First-principles data

r2SCAN run on NiSi3P4 (No. 8) finished: mass density = 3.16 g cm⁻³, ΔE vs. competing phases = 161 meV/atom, atomisation energy per atom = 4.16 eV/atom
r2SCAN run on Ca4MgPt (F-43m) finished: ε2 at 0.5 eV excluding the intraband (Drude) term = 99, ε2 at 0.75 eV excluding the intraband (Drude) term = 41, ε2 at 1 eV excluding the intraband (Drude) term = 21, ε2 at 1.25 eV excluding the intraband (Drude) term = 17, ε2 at 1.5 eV excluding the intraband (Drude) term = 16, ε2 at 2 eV excluding the intraband (Drude) term = 7.4
r2SCAN run on ZnVNb2 (No. 123) finished: Re εr at 633 nm wavelength = -0.09, imaginary permittivity ε″ at 633 nm = 28
r2SCAN run on InAu4Y (No. 65) finished: reflectivity for light of wavelength 450 nm = 57 %, reflectivity for light of wavelength 550 nm = 61 %, reflectivity for light of wavelength 633 nm = 61 %, reflectivity for light of wavelength 650 nm = 61 %
r²SCAN+U run on Mn4MgO8 (No. 7) finished: formation energy relative to the convex hull = 61 meV/atom, mass density = 4.31 g cm⁻³
r²SCAN+rVV10, against HSE06's band edges run on BN (No. 194), C-on-N substitution finished: distance of the deepest charge transition level from the closer band edge = 2.35 eV, acceptor ionization energy ΔEA from the valence band edge = 2.42 eV, classical carrier capture barrier ΔEb = 2.93 eV, acceptor-related emission peak energy = 2.01 eV
PBEsol run on Pd10VNb (No. 12) finished: DOS within ~0.4 eV of EF = 0.841 states/eV per atom, degree of spin polarisation around EF = 16.42 %, maximum atom-resolved spin moment = 0.854 μ_B
LDA run on RuNb8 (No. 139) finished: DOS within ~0.2 eV of EF = 0.966 states/eV per atom
r2SCAN run on Cr3GaMn2Se8 (No. 166), T/K = 300 finished: third- to second-order force ratio F3/F2 in percent at classical thermal displacements = 18, percent 4-phonon contribution to τ⁻¹ of heat-carrying phonons = 5, off-diagonal contribution to lattice thermal conductivity in percent = 3
r²SCAN+rVV10 run on melt-quenched amorphous silicon aluminum lanthanum oxynitride (Si0.59Al0.25La0.16O1.154N0.427) (remark: a learned potential made the glass) finished: harmonic specific heat at 100 K = 0.200 J/g·K, harmonic specific heat at 150 K = 0.320 J/g·K, harmonic specific heat at 200 K = 0.422 J/g·K, harmonic specific heat at 250 K = 0.507 J/g·K, harmonic specific heat at room temperature = 0.577 J/g·K, harmonic specific heat at 400 K = 0.680 J/g·K
r2SCAN run on Ag2RhBa4 (No. 12) finished: second-order elastic constant C46 = 0.4 GPa
HSE06 run on W5Cu4O17 (No. 2) finished: formation energy per atom = -1.68 eV/atom